monoclinic Ga3AlN4 in Cm was studied in r2SCAN, where its unit cell volume equals 178.1 Å³ and its number of formula units Z equals 2. Within PBE, tetragonal Sn2InTaO6 in P4/mmm is found to have a conventional cell volume (10 atoms) of 140.4 Å³. Within PBEsol, Pt7Ag in Fm-3m is found to have a unit cell volume of 484.5 Å³ and a number of atoms in the cell of 32. rhombohedral PbSnZn2Se4 in R3m was studied in PBEsol, where its volume of the conventional unit cell (hexagonal axes) equals 540.7 Å³ and its number of atoms in the cell equals 24.